Calculated properties

According to DFT (PBE), SnPtNd in Pnma has a volume of the unit cell (Z = 4) of 282.6 Å³.

According to vdW-DF-C09, InPS4 in I222 has a cell volume of 291.7 Å³ and a number of atoms in the cell of 12.

According to r2SCAN+rVV10, Sn2SiS4 in P21/m has a cell volume V of 337.5 Å³ and a number of formula units Z of 2.

At the DFT (PBEsol) level, Mg3Hg3S4Te2 in P3m1 shows a unit cell volume of 325.8 Å³ and a number of formula units Z of 1.

At the DFT (r2SCAN) level, infinite-layer CuSrO2 shows a conventional cell volume of 52.62 Å³, a number of atoms in the cell of 4 and a volume per atom of 13.16 Å³.

At the DFT (PBE) level, rock salt PbSe shows a unit cell volume of 239.3 Å³ and a number of formula units Z of 4.

According to MACE-MPA-0 (machine-learned potential), orthorhombic Bi2Se3 in Pnma has a cell volume of 601.3 Å³ and a number of atoms in the cell of 20.

At the DFT (r2SCAN) level, Mg2Si3GeO10 in P-1 shows a unit-cell volume of 159.7 Å³ and a number of formula units Z of 1.

At the DFT (PBE) level, W2B in I4/mcm shows a volume of the unit cell (12 atoms) of 149.2 Å³.

At the DFT (r2SCAN) level, NbPbS2 in P-3m1 shows a unit cell volume of 178.5 Å³ and a number of atoms in the cell of 8.

According to DFT (r2SCAN), SmIrSb in Pnma has a unit cell volume (Z = 4) of 263.6 Å³.

At the DFT (PBE) level, LiH2F3 in P3121 shows a unit cell volume of 202.9 Å³, a number of formula units Z of 3 and a volume per atom of 11.27 Å³.

At the DFT (r2SCAN) level, Zr3C2N in P-3m1 shows a volume of the unit cell of 76.56 Å³ and a number of formula units Z of 1.

According to r2SCAN+rVV10, NiRb2Sb2 in Cmcm has a cell volume (Z = 4) of 663.9 Å³ and a volume per atom of 33.20 Å³.

According to r2SCAN+U+rVV10, GaV2O4 in P2/c has a unit cell volume of 148.7 Å³ and a number of atoms in the cell of 14.

At the DFT (PBEsol) level, WTa2ZrC4 in C2/m shows a unit cell volume (16 atoms) of 177.8 Å³.